Computed values

monoclinic CuPdSe3 (space group #11) was studied in DFT (r2SCAN), where its electric field gradient Vzz at Cu equals -1.74 ×10²¹ V/m², its η of the EFG at Cu equals 0.68, its magnitude of CQ(Cu) equals 9.23 MHz and its highest nuclear quadrupole resonance frequency of copper equals 4.96 MHz.
Within r2SCAN + SOC, electron carriers in monoclinic F6GeZr (space group #13) (remark: The electrons are so heavy that they may hop rather than move in bands, which the calculation assumes) is found to have a maximum power factor per unit relaxation time (PF/τ) at 300 K of 7.6 ×10¹⁰ W/(m K² s), a maximum power factor per unit relaxation time (PF/τ) at 600 K of 7.3 ×10¹⁰ W/(m K² s) and a maximum power factor per unit relaxation time (PF/τ) at 900 K of 6.2 ×10¹⁰ W/(m K² s).
orthorhombic Fe3Pd5 (space group #65) was studied in DFT (r2SCAN), where its shortest Fe–Pd bond length equals 2.62 Å.
Within hybrid DFT (HSE06), CsAuMgTe2 (space group Cmme) is found to have an atomic volume of 37.0 A^3/atom.
Within hybrid DFT (HSE06), the (010) facet of monoclinic Br2Cl4Rb2Zr (space group #12) (10.9 Å thick) is found to have a surface energy σ of 0.07 J/m^2.
monoclinic Cl4K2O2Pu (space group #12) was studied in r2SCAN+rVV10, where its magnetic moment per atom equals 0.22 μ_B/atom.
triclinic CrHf2O6 (space group #2) was studied in r2SCAN+U, where its crystal density equals 8.78 g cm⁻³ and its ΔE vs. competing phases equals 136 meV atom⁻¹.
tetragonal Al4IrNi2Pt (space group #107) was studied in hybrid DFT (HSE06) (remark: doubtful: it includes the strain energy of another functional's geometry), where its E_form equals -0.91 eV atom⁻¹.